DFT results

Within r2SCAN, CaV2Se4 [Pnma, orthorhombic] (remark: another spin order may be lower) is found to have a magnetic moment per formula unit of 4.00 μB.
ScZnIn [F-43m, cubic] was studied in SCAN, where its magnetic moment per formula unit equals 0.00 μB.
Within r²SCAN+rVV10, Tl2ZnCl4 [Pnma, orthorhombic] is found to have a magnetic moment per formula unit of 0.00 μB.
BaCeO3 [Imma, orthorhombic] was studied in r2SCAN, where its magnetic moment per formula unit equals 0.00 μB.
Within r2SCAN, LaTiMnGe2 [I-4m2, tetragonal] is found to have a magnetic moment per formula unit of 0.00 μB.
Within r2SCAN, CaLa3P2Se2 [R-3m, rhombohedral] is found to have a magnetic moment per formula unit of 0.00 μB.
Within r2SCAN, RbTa(BO3)2 [R-3, rhombohedral] is found to have a magnetic moment per formula unit of 0.00 μB.
zircon-type ThSiO4 was studied in r2SCAN, where its magnetic moment per formula unit equals 0.00 μB.
Within r²SCAN+rVV10, NaInO2 [R-3m, rhombohedral] is found to have a magnetic moment per formula unit of 0.00 μB.
Within r²SCAN+U, ZnCo2O3 [Cmc21] is found to have a magnetic moment per formula unit of 0.00 μB.
Ba2FeO2F2 [I4/mmm] was studied in LDA+U (remark: another spin order may be lower), where its magnetic moment per formula unit equals 4.00 μB.
Within TPSS, CsMnFeO6 [P-31c, trigonal] (remark: not the ground state) is found to have a magnetic moment per formula unit of 3.80 μB.
Within r²SCAN+U+rVV10, Fr3Fe2Cl8 [C2/m, monoclinic] is found to have a magnetic moment per formula unit of 9.00 μB.
Mg3Co2O6 [C2/m, monoclinic] was studied in r2SCAN, where its magnetic moment per formula unit equals 0.00 μB.
GdIn3O6 [Ia-3, cubic] was studied in r2SCAN (remark: the magnetic order is undecided), where its magnetic moment per formula unit equals 7.0 μB.
Within r2SCAN, Ir7PtB8Br [Pmmn, orthorhombic] is found to have a magnetic moment per formula unit of 0.00 μB.
Sn16ICl8F55 [Pm] was studied in r²SCAN+rVV10, where its magnetic moment per formula unit equals 0.00 μB.
FePt4AgGa2 [P4/mmm] was studied in PBEsol+SOC (remark: not the ground state), where its magnetic moment per formula unit equals 3.47 μB.
MgCoNi2B2 [P6_2, hexagonal] was studied in r2SCAN, where its magnetic moment per formula unit equals 0.00 μB.
Within r2SCAN, LiCo4P12 [Im-3] is found to have a magnetic moment per formula unit of 0.00 μB.
Y3InTe6 [I4_1/amd, tetragonal] was studied in r2SCAN, where its magnetic moment per formula unit equals 0.00 μB.
Within HSE06, Fe2Co3Ni [P4mm] (remark: another spin order may be lower) is found to have a magnetic moment per formula unit of 12.24 μB.
AlSbO4 [P-42_1m, tetragonal] was studied in r2SCAN, where its magnetic moment per formula unit equals 0.00 μB.
CsCu3S2 [C2/m, monoclinic] was studied in r2SCAN, where its magnetic moment per formula unit equals 0.00 μB.